DFT results

BaAgCuBi2 [P4/nmm] was studied in MS0, where its unit cell volume equals 265.9 Å³ and its number of formula units Z equals 2.
Within DFT (r2SCAN), KCu2P [R-3m] is found to have a unit cell volume (hexagonal axes) of 591.4 Å³ and a number of formula units Z of 6.
R-phase NiTi [P-3] was studied in PET-OMAD-S (machine-learned potential), where its unit cell volume equals 235.3 Å³ and its number of atoms in the cell equals 18.
Mn2O3F [Cmcm] was studied in r2SCAN+rVV10, where its unit cell volume (Z = 4) equals 233.8 Å³ and its volume per atom equals 9.740 Å³.
Within OFR2, Be2CdSe3 [Cc] is found to have a unit cell volume (24 atoms) of 485.0 Å³.
CoPb2TeO6 [Fm-3m] was studied in DFT (PBE) (remark: not the ground state), where its unit cell volume equals 530.5 Å³ and its number of formula units Z equals 4.
Within RPBE, Li3BO3 [P21/c] is found to have a unit cell volume of 261.5 Å³, a number of atoms in the cell of 28 and a volume per atom of 9.340 Å³.
Mg3STe2 [C2/m] was studied in DFT (r2SCAN), where its unit cell volume equals 559.2 Å³ and its number of formula units Z equals 4.
In3GaN2As2 [P3m1] was studied in mBEEF, where its unit cell volume equals 162.3 Å³ and its number of formula units Z equals 1.
Zn2SSe [P3m1] was studied in DFT (PBE), where its unit cell volume (4 atoms) equals 87.14 Å³.
Within DFT (r2SCAN), W2Rh3Ir3 [P-6m2] is found to have a unit cell volume (8 atoms) of 113.9 Å³.
Within DFT (PBEsol), Pt4CuAl3 [Fmmm] (remark: doubtful: it relaxed to a cell whose proportions differ from the given one's by over 8%) is found to have a unit cell volume of 445.4 Å³, a number of atoms in the cell of 32 and a volume per atom of 13.92 Å³.
Within HISS, Sr3CaPd4P4 [Pmm2] is found to have a unit cell volume (12 atoms) of 257.6 Å³.
Within HISS, TiV5 [P2/m] (remark: doubtful: it relaxed to a cell whose proportions differ from the given one's by over 8%) is found to have a unit cell volume of 81.87 Å³ and a number of formula units Z of 1.
Within WC, Ca2Ir2AlSi [P4mm] is found to have a unit cell volume (6 atoms) of 122.5 Å³ and a volume per atom of 20.42 Å³.
Within DFT (PBEsol), Sn4GeSe5 [I4] is found to have a unit cell volume of 511.3 Å³, a number of formula units Z of 2 and a volume per atom of 25.56 Å³.
Within DFT (r2SCAN), HfNbSi [I4/mmm] is found to have a unit cell volume (Z = 4) of 212.5 Å³.
In4PAs3 [Pmm2] was studied in vdW-DF-cx, where its unit cell volume equals 227.1 Å³ and its number of atoms in the cell equals 8.
Within DFT (PBEsol), GaB5N3As3 [Cm] is found to have a unit cell volume (Z = 2) of 290.9 Å³ and a volume per atom of 12.12 Å³.
LuZrPd2Sb2 [P-3m1] was studied in DFT-LDA, where its unit cell volume equals 116.4 Å³, its number of formula units Z equals 1 and its volume per atom equals 19.40 Å³.
MnFePt6 [Fm-3m] was studied in DFT (PBEsol), where its unit cell volume equals 463.5 Å³ and its number of formula units Z equals 4.
Within DFT (r2SCAN), NiHfS2 [P21/m] is found to have a unit cell volume (Z = 2) of 135.1 Å³.
Within DFT (r2SCAN), Mg8CuAg2 [C2/m] is found to have a unit cell volume (Z = 2) of 432.3 Å³ and a volume per atom of 19.65 Å³.
ScMo5 [Cmmm] was studied in DFT (r2SCAN), where its unit cell volume (Z = 2) equals 194.4 Å³.
Within r2SCAN+D3(BJ), N [C2221] (remark: doubtful: two programs disagree under rVV10) is found to have a unit cell volume (8 atoms) of 171.7 Å³ and a volume per atom of 21.46 Å³.
IrCoNiSi6 [I4mm] was studied in MACE-MPA-0 (machine-learned potential), where its unit cell volume (18 atoms) equals 251.4 Å³.
Within rVV10, CH4 [I-43m] (remark: doubtful: two programs disagree under rVV10) is found to have a unit cell volume (Z = 2) of 89.89 Å³.
Cu2MgTi2Ta2O12 [Pnnn] was studied in r2SCAN+U, where its unit cell volume equals 414.6 Å³ and its number of formula units Z equals 2.
Hf3Mn2Pd [P4/mmm] was studied in BLYP, where its unit cell volume equals 103.2 Å³ and its number of atoms in the cell equals 6.
Mg2CdWO6 [R3] was studied in DFT (r2SCAN), where its unit cell volume (hexagonal axes, 30 atoms) equals 339.3 Å³ and its volume per atom equals 11.31 Å³.
Within r2SCAN+rVV10, Ra2Cd2P3 [C2/m] is found to have a unit cell volume (28 atoms) of 789.6 Å³ and a volume per atom of 28.20 Å³.
SrAlSn [P63/mmc] was studied in DFT (r2SCAN), where its unit cell volume equals 346.0 Å³ and its number of formula units Z equals 4.